Computed values

formula  symmetry  theory  reflectance at 450 nm [%]  reflectance at 550 nm [%]  reflectance at 633 nm [%]  reflectance at 650 nm [%]
HfTiMnFe  F-43m, No. 216  r²SCAN  42  46  44  44
Sc4Rh7Sn6  Im-3m  r²SCAN  47  54  55  56
PdPt2Sn4  C2/m, No. 12  r²SCAN  54  61  62  62
HoCu2Ge2  I4/mmm, No. 139  r²SCAN  48  47  51  53
ZrNi5P  P4/mmm, No. 123  r²SCAN  54  60  56  56
Mg8PdAu2  C2/m, No. 12  r²SCAN  72  77  74  73
CuZn2  Cmcm, No. 63  r²SCAN  63  52  64  74
Au5Zn4  Immm  r²SCAN  61  75  82  83
TaRh  P4/mmm, No. 123  r²SCAN  57  58  53  51
Ti2Co4Ga3  P-3m1  r²SCAN  55  53  52  50
BaYPd4In2  P-6m2, No. 187  r²SCAN  38  43  56  60
CaAu2Al  R-3m  r²SCAN  46  65  70  71
YPt3Sb  I4mm, No. 107  r²SCAN  52  50  54  55
Y2Pd4InSi3  P-4m2, No. 115  r²SCAN  43  48  58  57
AgIn3Bi2  Cmcm, No. 63  r2SCAN+rVV10  76  75  75  75
covellite copper(II) sulfide  P63/mmc, No. 194  r²SCAN  29  19  12  11
Mg5Au4Al  P4/mmm, No. 123  r²SCAN  86  88  87  87
Hf3Sn  Pm-3m, No. 221  r²SCAN  50  47  63  64
vacancy-ordered double perovskite Cs2PdI6  -  r2SCAN+rVV10  17  7  15  23
CaRh3C  Pm-3m, No. 221  r²SCAN  53  62  57  56
CaMg9Au2  I41/amd  r²SCAN  74  75  78  79
Y4GeSb2As  P2/m, No. 10  r2SCAN+rVV10  29  32  34  34
Ta3Mo8  C2/m, No. 12  r²SCAN  58  57  60  61
Pd9Ge2Bi  P4/mmm, No. 123  r²SCAN  66  67  67  68
Cu3Ni4ZrO12  Im-3, No. 204  r2SCAN+U  20  21  23  24
V6W5Al  Cmmm, No. 65  r²SCAN  53  56  59  60
Sc2Rh5InGe2  P4/mbm, No. 127  r²SCAN  46  52  57  57
BaVN3  Cmcm, No. 63  r²SCAN  35  42  43  42
La2Rh4Ga3Ge  P-4m2, No. 115  r²SCAN  50  55  54  54
Ba2CuAu6Si  R-3m, No. 166  r²SCAN  50  47  54  55
Hf3Zr5N8  R-3m, No. 166  r²SCAN  82  92  94  95
YPd4CuGa2  R-3m, No. 166  r²SCAN  49  51  61  64